DFT results

r2SCAN predicts that Ca3La3Pd4 (space group Amm2) has a shear modulus of 16.5 GPa, a Young's modulus of 44.8 GPa, a Poisson ratio of 0.36, a density of 5.96 g/cm³, a hydrostatic bulk modulus of 51.5 GPa and a universal anisotropy index of 0.33.

HSE06 gives half-Heusler BiLaPd a highest vibration at Γ, without the longitudinal shift, in HSE06 of 129 cm⁻¹, a strength of the strongest infrared line in HSE06 of 211 km/mol per formula unit, a strength per volume of all the infrared lines in HSE06 of 2.57 km/mol per Å³, a share of the strongest infrared line in the strength of all, in HSE06 of 100 % and a frequency of the strongest infrared line in HSE06 of 129 cm⁻¹.